First-principles data

| formula | space group | functional | remark | result |
|---|---|---|---|---|
| MgIrZnSi | P6₃mc | r²SCAN | - | elastic constant (C11) 298 GPa; elastic constant (C12) 153 GPa; elastic constant (C13) 52.0 GPa; elastic constant (C33) 207 GPa; elastic constant (C44) 71.7 GPa |
| Ti₂Zn₃Al₃ | Pmmm | r²SCAN | - | elastic constant (C44) 93.0 GPa; elastic constant (C55) 92.0 GPa; elastic constant (C66) 97.1 GPa |
| BiS2 | P21 | r2SCAN+rVV10 and r2SCAN | - | elastic constant (C44) 24.0 GPa; elastic constant (C55) 27.8 GPa; elastic constant (C66) 10.5 GPa; elastic constant (C15) -0.1 GPa; elastic constant (C25) 0.0 GPa; elastic constant (C35) 0.1 GPa |
| C₄H₈GeO₈ | P2₁/c | r2SCAN+rVV10 | - | elastic constant (C44) 16.9 GPa; elastic constant (C55) 13.5 GPa; elastic constant (C66) 16.0 GPa; elastic constant (C15) -3.4 GPa; elastic constant (C25) 4.4 GPa; elastic constant (C35) 0.5 GPa |
| Co₃OF₅ | P1̄ | r2SCAN+U | - | elastic constant (C45) -2.6 GPa; elastic constant (C46) -1.1 GPa; elastic constant (C56) 22.4 GPa |
| ErH₃ | Fm3̄m | r²SCAN | - | elastic constant (C11) 108 GPa; elastic constant (C12) 107 GPa; elastic constant (C44) 109 GPa |
| Pd₄PtSn | Cmmm | r²SCAN | - | elastic constant (C11) 228 GPa; elastic constant (C12) 167 GPa; elastic constant (C13) 149 GPa; elastic constant (C22) 220 GPa; elastic constant (C23) 172 GPa; elastic constant (C33) 223 GPa |
| Fe4NiAl5 | Pmmm | r²SCAN | - | elastic constant (C44) 144 GPa; elastic constant (C55) 114 GPa; elastic constant (C66) 109 GPa |
| HfNbP | Pnma | r²SCAN | - | elastic constant (C44) 130 GPa; elastic constant (C55) 85.6 GPa; elastic constant (C66) 139 GPa |
| Mn₂TiF₈ | C2/m | r2SCAN+U | - | elastic constant (C46) 0.9 GPa |
| Au₅In₂Ga₂ | C2/m | r²SCAN | elastically unstable | elastic constant (C46) -5.2 GPa |
| Ta4BSe5 | C2/m | r²SCAN | - | elastic constant (C46) -7.5 GPa |
| NbFeCo | Imma | r²SCAN | - | elastic constant (C44) 108 GPa; elastic constant (C55) 94.4 GPa; elastic constant (C66) 76.2 GPa |
| BaMo2O3(PO4)(P2O7) | Cc | r2SCAN+U and HSE06 | - | elastic constant (C44) 31.0 GPa; elastic constant (C55) 48.0 GPa; elastic constant (C66) 41.5 GPa; elastic constant (C15) -1.5 GPa; elastic constant (C25) 1.2 GPa; elastic constant (C35) 21.2 GPa |
| YbBr₂ | Pbca | r2SCAN+rVV10 | - | elastic constant (C44) 20.3 GPa; elastic constant (C55) 14.9 GPa; elastic constant (C66) 13.6 GPa |
| Hf4ZrCu | P4/mmm | r²SCAN | - | elastic constant (C11) 188 GPa; elastic constant (C12) 57.2 GPa; elastic constant (C13) 87.4 GPa; elastic constant (C33) 140 GPa; elastic constant (C44) 61.7 GPa; elastic constant (C66) 37.1 GPa |